First-principles data

r2SCAN meta-GGA gives Ni5Ca in P6/mmm, no. 191 a calculated density of 6.90 g/cm^3, an E_compound − E_competing phases of 1 meV/atom, an E_coh of 4.30 eV per atom and a Fermi-level density of states of 0.87 per eV per atom. In experiments on it, the density is 6.61 g/cm³ (CaCu5 type, calculated from lattice parameters).
r2SCAN meta-GGA gives orthorhombic NbCaO3 (at a temperature of 300 K) a κph of 5.8 W/mK, an isotopically pure κph of 5.8 W/mK, a κph with boundary scattering for 100 nm grains of 4.5 W/mK, a lattice thermal diffusivity of 2.1 mm²/s, a volumetric heat capacity at constant volume of 2.73 MJ/(m³ K) and an anharmonic phonon line width in % of frequency (heat-capacity-weighted average) of 2.1.
r²SCAN with HSE06's shift gives a-(SiO2)0.635(Al2O3)0.176(CaO)0.188 (remark: a learned potential made the glass) a calculated Tauc gap energy ET of 6.596 eV and a refractive index (633 nm) of 1.554.
DFT (PBEsol) gives BiSF in P4/nmm, no. 129 (at the lattice parameters of YSF) a modulus of rigidity (Hill average) of 59.64 GPa, a Young's modulus (Voigt–Reuss–Hill average) of 159.6 GPa, an elastic stiffness c11 of 229.7 GPa, an elastic stiffness c12 of 133.6 GPa and an elastic stiffness c13 of 126.9 GPa.
r2SCAN meta-GGA predicts that Ta3SBr7 in Cm (-3% uniaxial strain along [010]) has a calculated band-gap energy of 0.80 eV.
r²SCAN+rVV10 predicts that C10H8O4 in P-1, no. 2 has a ΔHf of -0.32 eV per atom.
r2SCAN meta-GGA gives Zr3Ir2AuAl3 in P-62m a principal component of the electric field gradient at the zirconium site of 7.25 ×10²¹ V/m², a Zr-site field-gradient asymmetry parameter of 0.06, a magnitude of the Zr quadrupole coupling constant of 30.9 MHz, a highest Zr NQR frequency of 9.25 MHz, a principal component of the electric field gradient at the aluminum site of 1.98 ×10²¹ V/m² and an Al-site field-gradient asymmetry parameter of 0.80.
HSE06 hybrid DFT predicts that Sn2Nb(001) surface in I4/mmm, no. 139 (film 9.3 angstroms in thickness) (remark: doubtful: it includes the strain energy of another functional's geometry) has a surface energy σ of 1.15 J/m^2.
r2SCAN meta-GGA gives Pd12Mn3Sb in P4/mmm, no. 123 a density of states at the Fermi level of 0.60 per eV per atom.
HSE06 hybrid DFT predicts that TiPo3O8 in Ia-3, no. 206 has a total magnetic moment per atom of 0.00 μB/atom.
r²SCAN+rVV10 shifted to the HSE06 gap predicts that K2FrAt3 in P-3m1, no. 164 has a long-wavelength index of refraction of 1.82, a high-frequency dielectric constant ε∞ of 3.30, a refractive index at a wavelength of 589 nm of 1.87, a birefringence in the long-wavelength limit of 0.011, a Δn at 589 nm of 0.014 and an Abbe value of 20.
r2SCAN meta-GGA gives FeVTa in Imma, no. 74 an electronic density of states N(EF) with SO coupling of 0.80 per eV per atom and a spin-orbit-corrected cohesive energy E_coh of 5.71 eV per atom.